Simulation summary

Formula & Symmetry & Method & Result \\
\hline
KCa7GaSn6Te7O42 & P1, #1 & r2SCAN+rVV10 & cell volume (64 atoms) 864.6 Å³ \\
rock-salt hafnium nitride & - & r2SCAN & cell volume (8 atoms) 92.56 Å³; volume per atom 11.57 Å³ \\
zinc metagermanate ilmenite & - & r2SCAN & cell volume (hexagonal axes, Z = 6) 295.8 Å³ \\
AgFeSnSe4 & Imma & HSE06 & cell volume (Z = 4) 642.8 Å³; volume per atom 22.96 Å³ \\
AcNiAl2 & Cmcm, #63 & r2SCAN & cell volume 339.5 Å³; number of formula units Z 4 \\
Sc3Ti2N4 & C2/m & r2SCAN & cell volume (Z = 2) 214.0 Å³ \\
Cr2MnFe & P4/mmm, #123 & PET-OMat-S (machine-learned potential) & cell volume (4 atoms) 45.11 Å³ \\
Ba2CdSe2F2 & P-4m2 & PET-MAD-S 1.6 (machine-learned potential) & cell volume 175.7 Å³; number of atoms in the cell 7 \\
Sc2Pt3Si2 & Pbam, #55 & SevenNet-0 (machine-learned potential) & cell volume 228.5 Å³; number of atoms in the cell 14 \\
TiMoTaC3 & C2/m, #12 & r2SCAN & cell volume 253.2 Å³; number of atoms in the cell 24 \\
RuCoAl2 & P4/mmm, #123 & SevenNet-0 (machine-learned potential) & cell volume (Z = 1) 50.74 Å³ \\
Rb2Sc2F4BrCl3 & I4mm, #107 & BEEF-vdW & cell volume 602.5 Å³; number of formula units Z 2 \\